{"compound": "MgF₂(100) [P4₂/mnm] on top of SrZrO₃(100) [Pm-3m]", "method": "r²SCAN+rVV10 with HSE06 band edges", "valence band offset ΔEv (positive if lower in the substrate) [eV]": -3.60, "conduction band offset ΔEc (positive if lower in the substrate) [eV]": 1.19}
{"compound": "R-3m CdCN2(01-12) on Fm-3m Ar(100)", "method": "r²SCAN+rVV10 with HSE06 band edges", "valence band offset ΔEv (positive if lower in the substrate) [eV]": 5.30, "conduction band offset ΔEc (positive if lower in the substrate) [eV]": -1.51}
{"compound": "LiF(100) [Fm-3m] on top of PdP₂O₆(210) [Pmna]", "method": "r²SCAN+rVV10 with HSE06 band edges", "valence band offset ΔEv (positive if lower in the substrate) [eV]": -0.409, "conduction band offset ΔEc (positive if lower in the substrate) [eV]": 7.49}
{"compound": "GaN(11-20) [P6₃mc] on top of MoO₃(100) [Pnma]", "method": "r²SCAN+rVV10 with HSE06 band edges", "valence band offset ΔEv (positive if lower in the substrate) [eV]": 2.33, "conduction band offset ΔEc (positive if lower in the substrate) [eV]": 2.32}
{"compound": "Y₃TaO₇(110) [C222₁] on top of GeSb₂Te₄(0001) [R-3m]", "method": "r²SCAN+rVV10 with HSE06 band edges", "valence band offset ΔEv (positive if lower in the substrate) [eV]": -3.02}
{"compound": "F-43m GaP(110) on Pna21 CdP2(100)", "method": "r²SCAN+rVV10 with HSE06 band edges", "valence band offset ΔEv (positive if lower in the substrate) [eV]": 0.141, "conduction band offset ΔEc (positive if lower in the substrate) [eV]": 0.236}
{"compound": "WS₂(0001) [P6₃/mmc] on top of CdCN₂(11-20) [R-3m]", "method": "r²SCAN+rVV10 with HSE06 band edges", "valence band offset ΔEv (positive if lower in the substrate) [eV]": -0.35, "conduction band offset ΔEc (positive if lower in the substrate) [eV]": -2.44}
{"compound": "ScAlO₃(110) [Pnma] on top of NiWO₄(010) [P2/c]", "method": "r²SCAN+rVV10 with HSE06 band edges", "valence band offset ΔEv (positive if lower in the substrate) [eV]": -0.58, "conduction band offset ΔEc (positive if lower in the substrate) [eV]": 2.07}